Simulation summary

* MgRuSbO6 [P42nm], at 300 K: DFT-r2SCAN κph ∥ a 20 W/mK, lattice thermal conductivity κl in the b direction 20 W/mK, lattice thermal conductivity along the c axis 25 W/mK
* SrCa₁₄La [P4/mmm]: DFT-r2SCAN number of 5d electrons per lanthanum atom in filled states 3.0, barycentre of the filled part of the La 5d band referenced to the Fermi energy -0.68 eV, number of 4f electrons per lanthanum atom in filled states 0.040
* MgMo2O4 [Fd-3m], temperature: 300, mass of: Mg, mass: 91.2: Boltzmann equation in r2SCAN+U, with Mg's mass set to 91.2 (remark: without scattering by spins) κl,avg (300 K, BTE, r2SCAN+U, mass of one element modified) 17.11 W/mK, lattice thermal conductivity along the most conductive direction at 300 K from the Boltzmann transport equation (r2SCAN+U, atomic mass of one element changed) 18.34 W/mK, smallest principal value of the lattice thermal conductivity tensor at 300 K from the Boltzmann transport equation with r²SCAN+U and a modified mass for one element 16.49 W/mK, ratio of highest to lowest directional lattice thermal conductivity at 300 K from the Boltzmann transport equation with r2SCAN+U and a modified atomic mass for one element 1.11, average isotopically pure lattice thermal conductivity at 300 K (BTE, r2SCAN+U, atomic mass of one element modified) 18.06 W/mK, a-axis lattice thermal conductivity at 300 K (BTE, r2SCAN+U, atomic mass of one element modified) 16.49 W/mK
* Zr2Co2In [P4/mbm]: DFT-r2SCAN density of states at the Fermi energy 0.74 per eV per atom